Simulation summary

Calculations on trigonal ZrSnPtS₆ (P3m1) with HSE06 hybrid DFT yield a theoretical band gap of 1.34 eV.
With r²SCAN+rVV10, we obtain for Fr2AgBr4 (I4/mmm) a colour CIELAB (L*) of 34, a colour CIELAB (a*) of -3, a colour CIELAB (b*) of -10 and a colour CIELAB (C*) of 11.
With r2SCAN meta-GGA, we obtain for Ni5ZnAl2 (Cmmm) a formation energy of -0.46 eV/atom.
Calculations on Hf3FeAl4 (P4/mmm) with r2SCAN meta-GGA yield a lowest optical phonon at the zone centre (negative if imaginary) of 71.02 cm⁻¹.
With r2SCAN meta-GGA, we obtain for Sr3Zn2 (P4/mbm) a states at the Fermi level per eV per atom of its element (Sr 4d) of 1.02 and a states at the Fermi level per eV per atom of its element (Zn 3d) of 0.005.
Calculations on KSrCoBr5 (C2/c) with r²SCAN+U+rVV10 yield a field gradient Vzz (K) of 1.87 ×10²¹ V/m², a field gradient's asymmetry (K) of 0.56, a quadrupole coupling size (K) of 2.73 MHz, a highest NQR line (K) of 1.44 MHz, a field gradient Vzz (Sr) of -5.55 ×10²¹ V/m² and a field gradient's asymmetry (Sr) of 0.24.
With r2SCAN meta-GGA, we obtain for tetragonal VMo₂Rh₉ (P4/mmm) an absorption of a small sphere in water (400 to 700 nm) of 5.8 μm²/μm³ and an absorption of a small sphere in water (700 to 1350 nm) of 2.0 μm²/μm³.
Calculations on HfRuIrAl (F-43m) with HSE06+SOC yield a undoped Seebeck coefficient with scattering by density of states (300 K) of 784 μV/K, a undoped Seebeck coefficient with scattering by density of states (600 K) of 391 μV/K and a undoped Seebeck coefficient with scattering by density of states (900 K) of 264 μV/K.
Calculations on monoclinic Fe₂Ni₂Pd₃ (C2/m) with r2SCAN meta-GGA yield a volume of 13.1 Å³/atom.
With r2SCAN meta-GGA, we obtain for cubic Ta₄GaTe₄S₄ (F4̄3m) a density of states within about 0.4 eV of the Fermi level of 0.606 states/eV per atom.
Calculations on tetragonal Sr₂NiPd₄Ga₃ (P4̄m2) with r2SCAN meta-GGA yield a plasma frequency of 3.66 eV, a rms Fermi velocity of 4.09 ×10⁵ m/s, a resistivity times mean free path of 16.3 ×10⁻¹⁶ Ω m², a lowest plasma frequency of 2.38 eV, a highest plasma frequency of 4.15 eV and a resistivity times mean free path along best axis of 12.9 ×10⁻¹⁶ Ω m².
Calculations on Sc6Te3Se2S (C2/m) with r2SCAN meta-GGA yield a permittivity at 633 nm (ε1) of -1.0 and a permittivity at 633 nm (ε2) of 8.7.